LiRbS4W (P2_1/m) | r²SCAN+rVV10 shifted to the HSE06 gap | refractive index n for 589 nm light polarised at 13° to the c axis: 2.38 | refractive index for 589 nm light polarised parallel to the b-axis: 2.43 | n (λ = 589 nm, E at 31° to a): 2.52
Br4Cl2TaTl2 (C2/m) | r²SCAN+rVV10 shifted to the HSE06 gap | refractive index n for 589 nm light polarised at 8° to the c axis: 2.10 | principal refractive index at 589 nm (axis close to the bc-plane normal): 2.27 | refractive index for 589 nm light polarised parallel to the b-axis: 2.35
C22H19CuN3O5S (P1) | r²SCAN+rVV10 shifted to the HSE06 gap | real part of the refractive index at 589 nm with the electric field 39° off the b axis: 1.61 | n (λ = 589 nm, E at 39° to a): 1.92 | refractive index n for 589 nm light polarised at 44° to the c axis: 2.00
FeO6SbZr (P312) | r²SCAN+U shifted to the HSE06 gap | ordinary-ray index of refraction at a wavelength of 589 nm: 2.16 | refractive index n in the crystallographic c direction at λ = 589 nm: 2.11
Ba2GaOSb (P2_1/m) | r²SCAN+rVV10 shifted to the HSE06 gap | refractive index n for 589 nm light polarised at 25° to the c axis: 2.82 | n (λ = 589 nm, E at 11° to a): 3.47 | refractive index for 589 nm light polarised parallel to the b-axis: 4.20
SrLa4ON4 (I4/m) | r²SCAN shifted to the HSE06 gap | ordinary-ray index of refraction at a wavelength of 589 nm: 2.74 | refractive index n in the crystallographic c direction at λ = 589 nm: 2.89
Br6InNa2Tl3 (C2/m) | r²SCAN+rVV10 shifted to the HSE06 gap | n (λ = 589 nm, E at 24° to a): 2.25 | refractive index for 589 nm light polarised parallel to the b-axis: 2.25 | refractive index n for 589 nm light polarised at 11° to the c axis: 2.29
O9Rh2Sr4Ti (P321) | r²SCAN shifted to the HSE06 gap | ordinary-ray index of refraction at a wavelength of 589 nm: 2.10 | refractive index n in the crystallographic c direction at λ = 589 nm: 2.43
GeRhSe (P2_1) | r²SCAN shifted to the HSE06 gap | refractive index n for 589 nm light polarised at 29° to the c axis: 4.48 | refractive index for 589 nm light polarised parallel to the b-axis: 4.73 | n (λ = 589 nm, E at 54° to a): 5.26
Br4KMnTl (P2_1/m) | r²SCAN+U+rVV10 shifted to the HSE06 gap | refractive index for 589 nm light polarised parallel to the b-axis: 1.89 | principal refractive index at 589 nm (axis close to the bc-plane normal): 1.92 | refractive index n for 589 nm light polarised at 7° to the c axis: 1.95
KPuSn2Br8 (P2/m) | r²SCAN+rVV10 shifted to the HSE06 gap | refractive index n for 589 nm light polarised at 39° to the c axis: 1.99 | refractive index for 589 nm light polarised parallel to the b-axis: 2.01 | n (λ = 589 nm, E at 40° to a): 2.04
Cd6Sb12Sr11 (C2/m) | r²SCAN+rVV10 shifted to the HSE06 gap | refractive index n for 589 nm light polarised at 6° to the c axis: 4.07 | principal refractive index at 589 nm (axis close to the bc-plane normal): 4.16 | refractive index for 589 nm light polarised parallel to the b-axis: 4.28
Sr3(SH)4S (P-3m1) | r²SCAN+rVV10 shifted to the HSE06 gap | ordinary-ray index of refraction at a wavelength of 589 nm: 1.92 | refractive index n in the crystallographic c direction at λ = 589 nm: 1.90
Cl4Cs2F2Hf (C2/m) | r²SCAN+rVV10 shifted to the HSE06 gap | n (λ = 589 nm, E at 8° to a): 1.63 | refractive index for 589 nm light polarised parallel to the b-axis: 1.70 | index of refraction at 589 nm almost perpendicular to the ab-plane: 1.70
FeHf2V3 (R-3m) | GGA-PBEsol (remark: doubtful: two programs disagree under PBEsol) | real refractive index (589 nm): 2.824 | optical extinction coefficient at a wavelength of 589 nm: 4.044 | optical extinction coefficient at a wavelength of 193 nm: 2.087
MnS4Si (C2/m) | r²SCAN+rVV10 shifted to the HSE06 gap | n (λ = 589 nm, E at 41° to a): 3.25 | refractive index for 589 nm light polarised parallel to the b-axis: 4.35 | refractive index n for 589 nm light polarised at 15° to the c axis: 4.62
MnNiO4Zn (P4_122) | r²SCAN+U shifted to the HSE06 gap | ordinary-ray index of refraction at a wavelength of 589 nm: 2.46 | refractive index n in the crystallographic c direction at λ = 589 nm: 2.41
Cr2Na2Se6Ta (C2/m) | r²SCAN shifted to the HSE06 gap | refractive index for 589 nm light polarised parallel to the b-axis: 1.96 | refractive index n for 589 nm light polarised at 6° to the c axis: 2.64 | principal refractive index at 589 nm (axis close to the bc-plane normal): 3.10